{"formula": "Bi2Sn2Te5", "sg": "P-3m1", "xc": "r2SCAN+rVV10", "nearest-neighbour Sn–Te distance [Å]": 2.97, "nearest-neighbour Bi–Te distance [Å]": 3.07}
{"formula": "In6BrCl5", "sg": "C2/m", "xc": "r2SCAN+rVV10", "formation energy [eV/atom]": -0.89}
{"formula": "NiRhSe4", "sg": "P21/c", "xc": "DFT (r2SCAN)", "density ρ [g cm⁻³]": 7.26, "signed distance to the hull of all other phases (positive above) [meV atom⁻¹]": 32, "energy of cohesion [eV/atom]": 3.76, "Fermi-level density of states [per eV per atom]": 0.53}
{"formula": "FeAl2", "sg": "Fddd", "xc": "hybrid DFT (HSE06)", "calculated energy gap [eV]": 0.34}
{"formula": "cubic NbC(100) on orthorhombic GdScO3(001)", "xc": "r2SCAN+rVV10", "shortest interfacial contact distance [Å]": 2.04, "potential step due to the interface dipole [eV]": 0.65}
{"formula": "LaZrSi", "sg": "P4/nmm", "xc": "mBEEF", "volume [Å³/atom]": 24.7}
{"formula": "NaLuAs2O7", "sg": "C2", "xc": "WC", "volume [Å³/atom]": 14.1}
{"formula": "junction between MgS0.75Te0.25 and Zn0.25Cd0.125Mg0.625S0.4375Se0.5625, strained to CdS0.9375Te0.0625 (110)", "xc": "HSE06 + SOC", "conduction band offset (Zn0.25Cd0.125Mg0.625S0.4375Se0.5625 relative to MgS0.75Te0.25) [eV]": -0.478, "valence band offset (MgS0.75Te0.25 relative to Zn0.25Cd0.125Mg0.625S0.4375Se0.5625) [eV]": 0.328, "calculated band gap Eg of MgS0.75Te0.25 [eV]": 3.00, "calculated band gap Eg of Zn0.25Cd0.125Mg0.625S0.4375Se0.5625 [eV]": 2.85}
{"formula": "Cs2NaGeCl5", "sg": "Cmc21", "xc": "r2SCAN+rVV10", "Bader volume averaged over Cs sites [Å3]": 37.7, "Bader volume averaged over Na sites [Å3]": 10.6, "Bader volume averaged over Ge sites [Å3]": 19.4, "Bader volume averaged over Cl sites [Å3]": 34.8}
{"formula": "NiTaO4", "sg": "P2/c", "case": "T = 300 K", "xc": "r2SCAN+U", "phonon thermal conductivity [W m⁻¹ K⁻¹]": 7.8, "κL (isotopically pure) [W m⁻¹ K⁻¹]": 7.8, "lattice thermal conductivity κL for 100 nm grains [W m⁻¹ K⁻¹]": 5.3, "thermal diffusivity due to phonons [mm²/s]": 2.6, "isochoric heat capacity per unit volume [MJ/(m³ K)]": 3.00, "heat-capacity-weighted phonon–phonon linewidth in per cent of frequency": 1.8}
{"formula": "Pd5CuZn4", "sg": "P4/mmm", "xc": "DFT (r2SCAN)", "unscreened plasma frequency [eV]": 6.15, "square root of the mean-square Fermi velocity [×10⁵ m/s]": 8.44, "ρ·λ [×10⁻¹⁶ Ω m²]": 11.7, "ωp,min [eV]": 5.22, "plasma frequency along the direction where it is highest [eV]": 6.56, "resistivity × MFP along the best axis [×10⁻¹⁶ Ω m²]": 9.82}
{"formula": "MgSc2HfS6", "sg": "R3", "case": "holes in the valence band", "xc": "HSE06 + SOC", "peak relaxation-time-normalized power factor at 300 K [×10¹⁰ W/(m K² s)]": 6.9, "peak relaxation-time-normalized power factor at 600 K [×10¹⁰ W/(m K² s)]": 22, "peak relaxation-time-normalized power factor at 900 K [×10¹⁰ W/(m K² s)]": 37}
{"formula": "a-O-Zr (33.3 at.% Zr, balance O)", "case": "calcium at an interstitial site", "xc": "hybrid DFT (HSE06)", "remark": "this method failed its lab check; a learned potential made the glass; the carrier often lies away from the defect", "site-to-site standard deviation of the ε(+2/+1) transition level relative to the valence band maximum [eV]": 0.15, "site-to-site standard deviation of the ε(+1/0) transition level relative to the valence band maximum [eV]": 0.10}
{"formula": "NaYRuH6", "sg": "F-43m", "case": "ruthenium interstitial, Δμ at the growth limit of lowest defect ΔHf", "xc": "r2SCAN with HSE06 band edges", "remark": "further charges may be stable", "formation energy (charge +2, Fermi level at VBM) [eV]": -3.49, "formation energy (charge +1, Fermi level at VBM) [eV]": -0.98, "formation energy (charge 0, Fermi level at VBM) [eV]": 1.88, "formation energy (charge -1, Fermi level at VBM) [eV]": 5.68, "formation energy (charge -2, Fermi level at VBM) [eV]": 9.84, "formation energy (charge -3, Fermi level at VBM) [eV]": 14.39}
{"formula": "Mg8In2Sb", "sg": "C2/m", "xc": "DFT (r2SCAN)", "In 5s partial density of states at the Fermi level per eV per In atom": 0.10, "In 5p partial density of states at the Fermi level per eV per In atom": 0.48, "Sb 5s partial density of states at the Fermi level per eV per Sb atom": 0.037, "Sb 5p partial density of states at the Fermi level per eV per Sb atom": 0.37}
{"formula": "Y2FePdC", "sg": "P4/mmm", "xc": "DFT (r2SCAN)", "modulus of elasticity in shear [GPa]": 53.9, "Young's modulus [GPa]": 139, "Poisson's ratio (μ)": 0.28, "density ρ [g cm⁻³]": 6.44, "K [GPa]": 107, "universal elastic anisotropy (AU)": 1.2}
{"formula": "indium monosulfide (InS)", "sg": "C2/m", "case": "T = 600 K", "xc": "r2SCAN+rVV10", "phonon thermal conductivity in the a direction inside one 100 nm grain [W m⁻¹ K⁻¹]": 2.8, "lattice thermal conductivity κL of an individual 100 nm crystallite along the b axis [W m⁻¹ K⁻¹]": 2.2, "κL ∥ c (within one 100 nm grain) [W m⁻¹ K⁻¹]": 0.91}
{"formula": "MnIrZn2", "sg": "Fm-3m", "xc": "DFT (r2SCAN)", "absolute value of the spin moment μS at the Mn site (SOC included) [Bohr magnetons]": 3.84}
{"formula": "Pd4Au2Zn3", "sg": "C2/m", "xc": "DFT (r2SCAN)", "volume [Å³/atom]": 14.9}
{"formula": "CsMoSeO6", "sg": "P312", "xc": "MACE-MPA-0 (machine-learned potential)", "remark": "without LO-TO splitting", "highest phonon wavenumber at q = 0 (without LO–TO splitting) [cm-1]": 625}
{"formula": "a-O-Zn-Sn (20 at.% Zn and 20 at.% Sn, balance O)", "case": "substitutional chlorine on the oxygen site", "xc": "hybrid DFT (HSE06)", "remark": "this method failed its lab check; a learned potential made the glass; only 3 of 6 sites gave a value", "site-to-site standard deviation of the ε(0/-1) transition level relative to the valence band maximum [eV]": 0.66}
{"formula": "Ta9W6TlIn2", "sg": "Pmmn", "xc": "DFT (r2SCAN)", "density ρ [g cm⁻³]": 15.54, "signed distance to the hull of all other phases (positive above) [meV atom⁻¹]": 29, "energy of cohesion [eV/atom]": 7.07, "Fermi-level density of states [per eV per atom]": 0.77}
{"formula": "ZrHf2Ru", "sg": "P4mm", "xc": "hybrid DFT (HSE06)", "lowest ω_opt(Γ) (< 0 if imaginary) [cm-1]": 95.80}
{"formula": "Sc3AuIn2", "sg": "P4/mmm", "case": "substitutional gallium on the indium site, substitution level 1/8", "xc": "r2SCAN+SOC", "density of states N(E) averaged over approximately EF ± 0.4 eV [states/eV per atom]": 0.728}